DFT results

compound & space group & system & functional & result \\
\hline
scandium tin germanide (ScSn$_3$Ge$_4$) & Pm-3m & - & DFT-LDA & lowest Γ-point phonon frequency excluding acoustic modes (imaginary reported as negative) -59.04 cm^-1 \\
potassium niobium nitride (KNbN$_2$) & I-42d & - & B3LYP & calculated band gap 3.45 eV \\
lithium silver chromium fluoride (LiAgCrF$_6$) & C2/c & - & r2SCAN+U & ρ 4.37 g/cm^3 \\
ZnAs2N4 & Fd-3m & - & r2SCAN meta-GGA & calculated band gap 1.94 eV \\
intermetallic ScRh$_2$Tl & Fm-3m & - & r2SCAN meta-GGA & minimum over directions of the r2SCAN phonon-limited resistivity ρ at 300 K 11.38 μΩ-cm; r2SCAN electrical resistivity anisotropy ratio (max/min) 1; electrical resistivity due to phonon scattering at 77 K, calculated with Ziman's formula and the r2SCAN functional 1.95 μΩ-cm; temperature coefficient of resistivity (TCR) due to electron-phonon scattering at 300 K, calculated with r2SCAN 0.36 % per K; electron momentum relaxation time at 300 K (Drude model) 41.4 fs; ħω_p (r²SCAN) 3.22 eV \\
NbMo2 & P-3m1 & - & PET-MAD-S 1.6 (machine-learned potential) & lowest Γ-point phonon frequency excluding acoustic modes (imaginary reported as negative) 166.3 cm^-1 \\
mercury cobalt palladium selenide (Hg$_2$CoPd$_3$Se$_6$) & P-3m1 & - & PBEsol+DMFT at 600 K with a fixed double counting, paramagnetic & paramagnetic DMFT band gap 0.0 eV; m*/m$_{band}$ (DMFT) 1.2; DMFT Sommerfeld coefficient C$_{el}$/T per formula unit 15.9 mJ/(mol K²); largest instantaneous local magnetic moment along one axis from DMFT 1.42 μ_B; largest long-time local moment (z component, paramagnetic DMFT) 0.4 μ_B \\
LaTaON2 & Pna21 & - & DFT (PBE) & total magnetic moment per atom 0.00 μB/atom \\
K3AuO & Pm-3m & -0.5% biaxial strain in the (001) plane & DFT (PBEsol) & G$_{Hill}$ 12.93 GPa; VRH-averaged elastic modulus E 32.38 GPa; elastic strain energy 0.257 meV per atom; average in-plane stress (σ$_{xx}$ + σ$_{yy}$)/2 (tensile > 0) -0.267 GPa; Poisson's ratio ν$_H$ in the Hill approximation 0.253 \\
ordered Cd$_{0.5}$Hg$_{0.5}$Se & R3m & - & HSE06 hybrid DFT & calculated band gap 0.58 eV \\
anti-Ruddlesden–Popper Ca$_4$As$_2$O & I4/mmm & - & HSE06 hybrid DFT & calculated E$_g$^dir 2.20 eV \\
KGeIF$_2$ & P2$_1$/m & - & HSE06 hybrid DFT & calculated band gap 3.95 eV \\
lithium magnesium vanadium fluoride (LiMgVF$_7$) & C2 & element: Li & r2SCAN+U & energy above hull after full Li removal 89 meV per atom \\
NaLiBeCl4 & I-4 & - & DFT (PBE) & ρ 1.66 g/cm^3; energy above the lowest-energy combination of other phases 12 meV per atom; cohesion energy 3.43 eV/atom \\
Ti$_2$O$_3$F$_2$ & Cmmm & - & r2SCAN+rVV10 & formation enthalpy -3.48 eV/atom \\
Co$_5$(PO$_4$)$_3$ & P1 & - & r2SCAN meta-GGA & maximum local magnetic moment 2.47 μ_B; saturation magnetisation μ_0M_s 0.34 T; magnitude of the spin polarization at the Fermi level 100 %; energy advantage of parallel spin alignment over the best alternative arrangement -2.6 meV per magnetic atom \\